DFT (r2SCAN) predicts that V4GaC2P in P-6m2 has a 400–700 nm absorption cross section per volume of a sphere in water in the small-particle limit of 12 μm²/μm³ and a 700–1350 nm absorption cross section per volume of a sphere in water in the small-particle limit of 4.4 μm²/μm³.
MACE-MPA-0 (machine-learned potential) predicts that MgScIrGe in No. 216 (remark: without LO-TO splitting) has an ω_max(Γ) of 312 cm⁻¹.
hybrid DFT (HSE06) gives CaPtO3 in No. 63 a calculated band gap of 3.02 eV.
DFT (r2SCAN) predicts that V3IrPt2 in No. 74 has a B_0 of 237 GPa.
r2SCAN+U gives ZnV4(PO4)6 in No. 2 a bandgap pressure coefficient α_P of 17.8 meV/GPa, a calculated hydrostatic deformation potential of the gap (dE_g/dlnV) of -1.76 eV, a calculated volume deformation potential of the minimum direct band gap of -1.17 eV, a log-log slope of magnetic moment versus volume of 0.28 and a K of 98.8 GPa.
r2SCAN+rVV10 shifted to the HSE06 gap gives C6H18Cl2N2O2 in No. 2 a direct optical absorption onset E_onset at 1 μm⁻¹ of 6.91 eV, a calculated absorption onset relative to the band gap of 0.06 eV, a direct optical absorption onset E_onset at 10 μm⁻¹ of 7.16 eV, an optical absorption coefficient for vertical transitions at a wavelength of 589 nm of 0.00 per μm and an ideal PCE at 0.5 μm absorber thickness (direct transitions only) of 0.0 %.
r2SCAN+U predicts that Rb2HgNpBr6 in R3 has a magnetic polarization J of 0.077 T.
hybrid DFT (HSE06) predicts that Si on B's site in Al2Sn(BO3)2F2 in I41/amd has a trap level E_t − E_v (+/0) of 2.51 eV, a trap depth E_c − E_t (+/0) of 2.82 eV, a trap level E_t − E_v (0/-) of 3.11 eV and a trap depth E_c − E_t (0/-) of 2.22 eV.